[r2SCAN] VAl5 in P6_322, hexagonal: cell volume V = 180.5 Å³, number of formula units Z = 2
[r2SCAN] Cu2IrGa in F-43m, cubic: cell volume V = 205.9 Å³, number of atoms in the cell = 16
[PET-MAD-S 1.6 (machine-learned potential)] Ga2AsP in P3m1, trigonal: cell volume V = 257.7 Å³, number of formula units Z = 3
[r2SCAN] Mn3Sb in Cmcm, orthorhombic: cell volume V = 288.8 Å³, number of atoms in the cell = 16